| formula | symmetry | case | functional | remark | result |
|---|---|---|---|---|---|
| SrGaInS4 | No. 125 | - | r2SCAN | without LO-TO splitting | top optical phonon 379 cm⁻¹ |
| Sr2ScTaO6 | No. 14 | - | HSE06 | - | lattice thermal conductivity along a at 300 K by the Boltzmann equation in HSE06 3.33 W/(m K); lattice thermal conductivity along b at 300 K by the Boltzmann equation in HSE06 3.60 W/(m K); lattice thermal conductivity along c at 300 K by the Boltzmann equation in HSE06 3.41 W/(m K); free path beyond which half of the heat is carried at 300 K by the Boltzmann equation in HSE06 20.9 nm; mean lattice thermal conductivity with one isotope of each element at 300 K by the Boltzmann equation in HSE06 3.47 W/(m K); share of the heat-carrying phonons' scattering that is by four-phonon collisions at 300 K by the Boltzmann equation in HSE06 11.0 % |
| RbNaInBr3 | No. 11 | - | r²SCAN+rVV10 | - | volume 38 Å³ per atom |
| IrAsP | No. 14 | - | r2SCAN | - | band gap's slope at 300 K (by vibrations at a fixed lattice) -0.37 meV/K; band gap's zero point shift (by vibrations at a fixed lattice) -73 meV; band gap's shift at 300 K (by vibrations at a fixed lattice) -144 meV |
| Hg3VO2F6 | C2/m | - | r²SCAN+U+rVV10 | - | hole mass (at 19° from [101]) 6.2 m_e; hole mass (along b) 9.1 m_e; hole mass (at 24° from c) 24 m_e |
| Cs2Tl4O7 | No. 162 | - | r2SCAN | - | computed least direct gap with spin-orbit coupling 0.38 eV |
| fcc Al(111) deposited on tetragonal Ba3SiO5(112) | - | - | r²SCAN+rVV10 | this method failed a lab check: work of separation | work of separation 0.596 J/m² |
| Y2Cu4Ga3Sn | No. 115 | - | r2SCAN | - | resistivity times mean free path along worst axis 16.6 ×10⁻¹⁶ Ω m² |
| CrAlF6 | R-3 | - | LDA | - | mean electron mass 2.59 electron masses |
| NbRuNiAl | No. 119 | P = 6 GPa | PBEsol | without LO-TO splitting | top optical phonon 356 cm⁻¹ |
| Mn3CoRuGe3 | No. 182 | - | MACE-MPA-0 (machine-learned potential) | - | lowest optical phonon at the zone centre (negative if imaginary) 62.79 cm⁻¹ |
| Rh5Pt4Ga4 | No. 87 | - | r2SCAN | - | resistivity times mean free path along worst axis 16.4 ×10⁻¹⁶ Ω m² |
| SrMg3Ga | No. 11 | (1 0 0) face, outermost layer Mg, subsurface Sr | r2SCAN | - | outer atoms move out from slab middle (Mg) -0.24 Å |
| RuInSn | P4/nmm | - | r2SCAN | - | nearest neighbours (Ru–Sn) 2.73 Å; nearest neighbours (Ru–In) 2.80 Å |
| YV2Co10 | No. 71 | - | r2SCAN | - | field gradient Vzz (Y) 2.46 ×10²¹ V/m²; field gradient's asymmetry (Y) 0.53; field gradient Vzz (V) -1.67 ×10²¹ V/m²; field gradient's asymmetry (V) 0.61; quadrupole coupling size (V) 2.10 MHz; highest NQR line (V) 0.433 MHz |
| H3PO4 (orthophosphoric acid) | No. 14 | - | r²SCAN+rVV10 | - | bulk modulus 20 GPa |
| PdV2Te6 | C2/m | - | r²SCAN+rVV10 | - | states at the Fermi level 0.27 per eV per atom |
| foordite (tin niobate) | - | - | r2SCAN | - | net moment 0.0 μB per atom |
| Sr4Ag5Zn2 | No. 10 | - | r2SCAN | - | unscreened plasma energy of free electrons 4.07 eV; least unscreened plasma energy over polarisations 3.74 eV; lowest plasmon 9.08 eV; plasmonic quality −ε1/ε2 at 633 nm 0.99; sunlight absorbed by an opaque piece 31 %; daylight through a 10 nm film 40 % |
| anti-Ruddlesden-Popper Sr4Sb2O | - | - | MACE-MPA-0 (machine-learned potential) | - | lowest optical phonon at the zone centre (negative if imaginary) 63.96 cm⁻¹ |
| Ta10NiPt | No. 12 | - | r2SCAN | - | volume 17 Å³ per atom |
| BiTaO4 (bismuth orthotantalate) | No. 52 | Ta vacancy (V_Ta), under the most favorable growth conditions for the defect | r²SCAN with HSE06 band edges | - | formation energy with Fermi level at valence band top (charge +2) 4.29 eV; formation energy with Fermi level at valence band top (charge 0) 6.90 eV; formation energy with Fermi level at valence band top (charge -1) 8.40 eV; formation energy with Fermi level at valence band top (charge -2) 9.59 eV; formation energy with Fermi level at valence band top (charge -3) 11.24 eV |
| InGa3Se4Te2 | No. 8 | - | GW (G0W0 from HSE06) | - | computed band gap 1.9 eV |
| a-Si0.69P0.17Ca0.14O1.95 | - | - | r²SCAN+rVV10 | a learned potential made the glass; this method failed its lab check; its conductivities tend to be low | Allen-Feldman thermal conductivity (100 K) 0.432 W/(m K); Allen-Feldman thermal conductivity (150 K) 0.587 W/(m K); Allen-Feldman thermal conductivity (200 K) 0.693 W/(m K); Allen-Feldman thermal conductivity (250 K) 0.769 W/(m K); Allen-Feldman thermal conductivity (400 K) 0.907 W/(m K); Allen-Feldman thermal conductivity (500 K) 0.958 W/(m K) |
| Co2P2O7 | P-1 | - | r²SCAN+U | - | energy above hull 8 meV/atom; density 4.07 g/cm³ |
| Fr2RaP2O6 | No. 166 | - | r2SCAN | - | hole mass (in the ab plane) 2.1 m_e; hole mass (along c) 1.4 m_e |
| PdPt5As | No. 123 | - | r2SCAN | - | permittivity at 633 nm (ε1) -7.6; permittivity at 633 nm (ε2) 21 |
| GeS2 (germanium disulphide) | No. 122 | Co incorporated on the Ge sublattice (Co_Ge) | r²SCAN with HSE06 band edges | - | zero phonon line (electron capture at charge 0) 2.36 eV; relaxation energy (electron capture at charge 0) 0.41 eV; mean phonon energy (electron capture at charge 0) 40 meV; lower bound on the Huang Rhys factor (electron capture at charge 0) 10.2; classical barrier to nonradiative capture (electron capture at charge 0) 2.33 eV; emission peak if radiative (electron capture at charge 0) 1.95 eV |
| Mg16Sn8Ge8SbP31 | P1 | - | r²SCANh | - | energy of formation -0.4 eV per atom |
| NaAgHgBr4 | No. 74 | - | HSE06 | - | computed least direct gap 1.96 eV; computed band gap with spin-orbit coupling 1.92 eV; computed least direct gap with spin-orbit coupling 1.92 eV |
| La2CuGa7 | P4mm | - | r2SCAN | - | states at the Fermi level 0.23 per eV per atom |
| Zr2Ni6Si | C2/m | - | r2SCAN | - | states at the Fermi level 0.68 per eV per atom |